Crystal, Space group, Case, Method, Remark, Result
AlPS2Se2, P1, -, PBEsol, -, calculated smallest valence-to-conduction band gap at the same k-point 1.936 eV
InSeTe2, P2_1/m, -, r2SCAN+rVV10, -, In 5s PDOS at EF (states/eV/In atom) 0.017; In 5p PDOS at EF (states/eV/In atom) 0.017; Te 5s PDOS at EF (states/eV/Te atom) 0.027; Te 5p PDOS at EF (states/eV/Te atom) 0.30; Se 4p PDOS at EF (states/eV/Se atom) 0.018
Co-Ni-Cu-Al compound CoNiCuAl, P4mm, -, vdW-DF-cx, -, net spin moment 0.4 μB per atom
Cl8H2MoTl, P-1, -, r2SCAN+U+rVV10, -, magnetic moment on the molybdenum atom 0.77 Bohr magnetons
Ca2PI, R-3m, -, r²SCAN, -, G-modulus 24 GPa; Young's modulus (Y) 58 GPa
NbSSe, R3m, -, r2SCAN+rVV10, -, conduction-band effective mass 3.50 m_e
Sr2PtH6, Cmce, "(110) surface, 10.2 Å film", PBEsol, -, γ_surf 0.7 J m⁻²
hafnium titanium platinum nitride Hf2TiPtN, P4/mmm, -, r²SCAN, -, interband part of Im ε(ω) at a photon energy of 0.5 eV 35; interband part of Im ε(ω) at a photon energy of 0.75 eV 22; interband part of Im ε(ω) at a photon energy of 1 eV 26; interband part of Im ε(ω) at a photon energy of 1.25 eV 24; interband part of Im ε(ω) at a photon energy of 1.5 eV 22; interband part of Im ε(ω) at a photon energy of 2 eV 17
zinc-blende CdS, F-43m, -1% uniaxial strain along [110], PBEsol, -, E_strained − E_unstrained 0.398 meV per atom; uniaxial stress (tension positive) -0.504 GPa
CrN24Si17, Pm, -, r²SCAN, the magnetic order is undecided, net spin moment 0.0 μB per atom
magnesium manganese oxide Mg7MnO8, P4/mmm, -, PBEsol, -, net spin moment 0.3 μB per atom
Ag2STe3Y2, Cm, -, r2SCAN and r2SCAN+rVV10, -, clamped-ion dielectric permittivity ε(∞) 9.42; lattice contribution to the permittivity ε_latt 9.37; real part of the refractive index 3.07; refractive index anisotropy (Δn) 0.114; sub-bandgap reflectance 0.258; αe 38.3 Å³ per formula unit
Cu2GeTe4Zn, I-4, "Gd_Cu, site 2c at 0 0.5 0.25, in the growth that favours it most", r2SCAN+rVV10 with HSE06 band edges, further charges may be stable, formation energy for EF in the middle of the band gap 2.18 eV
C6HF3N4, P2_12_12_1, -, r2SCAN+rVV10, -, electron DOS mass mde 9.4 m_e; conduction-band effective DOS at 300 K 7.3e+20 cm⁻³; gap to the next-higher conduction band 0.00 eV; hole effective mass 4.0 m_e; hole DOS mass mdh 5.6 m_e; valence-band effective DOS at 300 K 3.3e+20 cm⁻³
copper iridium fluoride CuIrF6, P-1, "(010)-oriented surface, F termination above 2 F", r²SCAN, -, half the trace of the surface stress tensor (tensile positive) 0.5 N/m
NOTa, C2/m, at 600 K, r²SCAN, -, a-axis lattice thermal conductivity 3.6 W/(m·K); b-axis lattice thermal conductivity 6.0 W/(m·K); lattice thermal conductivity along the c axis 3.5 W/(m·K)
BiCaClS2, C2/m, -, r²SCAN, -, reciprocal of the direction-averaged inverse hole effective mass 1.842 m_e
Ba-Ag-Sn compound BaAg3Sn, Imma, -, r²SCAN, -, N(EF) 0.37 per eV per atom
palladium rhodium telluride PdRh2Te6, C2/m, -, r2SCAN+rVV10, -, shortest Rh–Te bond length 2.61 angstrom; shortest Pd–Te bond length 2.69 angstrom
Zr-Ti-V-Pt compound ZrTiV3Pt, R3m, -, r²SCAN, -, ΔEf -0.4 eV atom⁻¹
lanthanum scandium rhodium antimonide La2ScRh3Sb4, P-4m2, 121Sb Mössbauer spectrum, r²SCAN, -, average Mössbauer isomer shift (IS) referenced to InSb 1.64 mm/s
TlF3, Pnma, "(010) surface, 3.5 Å film", vdW-DF-cx, -, surface EA 6.9 eV
Ba3In2P4, C2/c, holes, r2SCAN with spin–orbit coupling, -, peak τ-scaled power factor σS²/τ at 300 K 3.9 ×10¹⁰ W/(m K² s); peak τ-scaled power factor σS²/τ at 600 K 11 ×10¹⁰ W/(m K² s); peak τ-scaled power factor σS²/τ at 900 K 19 ×10¹⁰ W/(m K² s)
AlAsCrO6, P-31c, -, r2SCAN+U, -, Vzz(O) 9.36 ×10²¹ V/m²; η of the EFG at O 0.62; magnitude of CQ(O) 5.80 MHz; maximum oxygen nuclear quadrupole resonance (NQR) frequency 1.63 MHz
Ni-Ga-Al compound Ni4GaAl2, I4/mmm, -, r²SCAN, -, bulk modulus B 182 GPa
AsClCoO2, P2_1/m, -, r2SCAN+U, -, net spin moment 0.0 μB per atom
copper indium aluminum telluride Cu2InAlTe4, I-4, -, Boltzmann equation in r2SCAN+rVV10, -, "proportion of κL due to wave-like phonon tunnelling at 300 K (Boltzmann equation, r2SCAN) 0.89 %; lattice thermal conductivity anisotropy ratio κ_max/κ_min at 300 K (BTE, r2SCAN) 1.08; κ_lat along the lowest-conductivity axis (T = 300 K, BTE, r²SCAN) 7.85 W/(m·K); mean relative phonon linewidth at 300 K (BTE, r2SCAN) 1.18 %; mean κ_lat at T = 300 K obtained by solving the phonon Boltzmann equation with r2SCAN force constants 8.28 W/(m·K)"
lanthanum yttrium germanide LaY2Ge4, Immm, -, r²SCAN, -, bare intraband plasma frequency ħω_p 3.12 eV; lowest of the three principal unscreened plasma energies 2.08 eV; lowest plasmon energy 14.44 eV; solar absorptance of an opaque sample 47 %; daylight transmission at 10 nm thickness 33 %; width of the energy range where the principal components of Re ε differ in sign 0.00 eV
molybdenite (MoS2), P6_3/mmc, "W_Mo, in the growth that favours it most", r2SCAN+rVV10 with HSE06 band edges, "further charges may be stable; The perfect crystal gains by a distortion that a defect or a carrier set off in another calculation, so it is probably unstable at 0 K, and these numbers are for the undistorted form", formation energy at the VBM for charge state 0 0.05 eV
scandium silicide Sc5Si3, I4/mcm, -, r²SCAN, -, Sc 3d PDOS at EF (states/eV/Sc atom) 1.01; Si 3p PDOS at EF (states/eV/Si atom) 0.083
monolayer ZrNCl on Sb(0001), -, -, r2SCAN+rVV10 with HSE06 band edges, "this method failed a lab check: a barrier's change between two contacts, against spectra", electron barrier height 0.227 eV; hole barrier height 2.655 eV
Sc-Zr-Au compound Sc5ZrAu4, P4/mmm, -, SevenNet-l3i5 (machine-learned potential), -, frequency of the lowest Γ-point optical mode (negative values denote imaginary frequencies) 27.47 cm⁻¹